Computed values

Q: What does r2SCAN-L give for the ytterbium boride YbB<sub>6</sub> (Pm-3m)?
A: The total spin moment is 0.00 μB/formula unit.

Task: estimate the GGA-PBE result for CsAlTiO4 (F-43m).
Answer: total spin moment 0.00 μB/formula unit

Task: estimate the r²SCAN result for the Sc-Ir-Pb compound ScIr<sub>2</sub>Pb (Fm-3m) (remark: another spin order may be lower).
Answer: total spin moment 1.02 μB/formula unit

Q: What does r²SCAN give for the Re-Os-Ir compound ReOs<sub>3</sub>Ir<sub>3</sub> (P6<sub>3</sub>/m)?
A: The total spin moment is 0.00 μB/formula unit.

Q: What does GGA-PBE give for the thallium mercury tantalum sulfide TlHgTaS<sub>4</sub> (I-4)?
A: The total spin moment is 0.00 μB/formula unit.

Task: estimate the r2SCAN+rVV10 result for VBr2 (P-3m1).
Answer: total spin moment 0.00 μB/formula unit

Q: What does HSE give for PbFCl-type NdOCl (remark: 4f moments left out)?
A: The total spin moment is 0.00 μB/formula unit.

Task: estimate the HSE06+D3 result for the K-Mg-Sn compound K<sub>2</sub>MgSn (P6<sub>3</sub>/mmc).
Answer: total spin moment 0.00 μB/formula unit

Task: estimate the r2SCAN+rVV10 result for the magnesium manganese germanide Mg<sub>8</sub>Mn<sub>2</sub>Ge<sub>5</sub> (I4/m).
Answer: total spin moment 0.00 μB/formula unit

Q: What does r2SCAN+rVV10 give for the lithium copper iodide Li<sub>2</sub>CuI<sub>4</sub> (P-42m)?
A: The total spin moment is 0.00 μB/formula unit.

Task: estimate the BEEF-vdW result for PuOF (P4/nmm) (remark: other calculations of this phase find no net moment).
Answer: total spin moment 5.00 μB/formula unit

Q: What does r²SCAN give for La2PdIrO6 (Pnma)?
A: The total spin moment is 0.00 μB/formula unit.